First-principles data

* orthorhombic Sc2Mo3O12, scandium on the molybdenum site, 8d site (0.14, 0.4, 0.38), growth conditions most favorable to the defect: r2SCAN with HSE06 band edges formation energy with Fermi level at valence band top (charge -3) 15.01 eV
* rhombohedral YAu4Zn3 (R-3m, no. 166), (10-10) face, t_film = 5.1 Å: N12 theoretical band gap 0.00 eV
* Zr4NbC5 (I4/mmm), (001) surface, ending in ZrC over ZrC and NbC: r²SCAN outer atoms move out from slab middle (C) -0.01 Å, outer atoms move out from slab middle (Zr) -0.10 Å
* tetragonal Zr2RuPdSb2 (I-42d, no. 122), hole transport: HSE06 + spin-orbit coupling Seebeck coefficient at 300 K (doping 1e+18 per cm³) 518 μV/K, Seebeck coefficient at 300 K (doping 1e+19 per cm³) 324 μV/K, Seebeck coefficient at 300 K (doping 1e+20 per cm³) 155 μV/K, Seebeck coefficient at 300 K (doping 1e+21 per cm³) 87 μV/K
* tetragonal BeZnGe2As4 (I-4, no. 82), neutral zinc-site vacancy, in the zinc-rich limit: r²SCAN unrelaxed formation energy 2.86 eV, change of net moment 0.0 μB
* Ag2MnGeTe4 (Pmn21): r2SCAN+rVV10 electrons per atom (filled shells, Ge 4p) 2.4, electrons per atom (filled shells, Te 5s) 1.8, band centre from the valence band top (filled shells, Te 5s) -11.38 eV, electrons per atom (filled shells, Te 5p) 4.6, band centre from the valence band top (filled shells, Te 5p) -2.80 eV
* orthorhombic La3Al4 (Cmcm, no. 63): r²SCAN electrons per atom (filled shells, La 5d) 2.2, band centre from the Fermi level (filled shells, La 5d) -1.44 eV, electrons per atom (filled shells, La 4f) 0.1, band centre from the Fermi level (filled shells, La 4f) -1.04 eV, electrons per atom (filled shells, Al 3p) 2.2, band centre from the Fermi level (filled shells, Al 3p) -2.13 eV
* YPtZnAl2 (I4mm): r²SCAN resistivity times mean free path, ρλ (along c) 15.08 10⁻¹⁶ Ω m²